Within PBEsol+DMFT, orthorhombic NbSi2 (Cmcm) (biaxially strained by -1.2% in the (001) plane) is found to have an electronic heat capacity coefficient γ of 3.165 mJ/(mol K²). In the lab, unstrained NbSi2 (P6222) shows a Sommerfeld coefficient of 3.45 mJ/(mol K²) (low-temperature specific heat). Within PBEsol+DMFT, a sheet of monoclinic NiTa2Se6 (C2/m) (layer count 1) is found to have an electronic heat capacity coefficient γ of 4.383 mJ/(mol K²). Within PBEsol+DMFT, orthorhombic V2ReCuAs2 (Imma) is found to have an electronic heat capacity coefficient γ of 9.330 mJ/(mol K²). Co4NiCu3 (R-3m) was studied in PBEsol+DMFT, where its electronic heat capacity coefficient γ equals 130.56 mJ/(mol K²).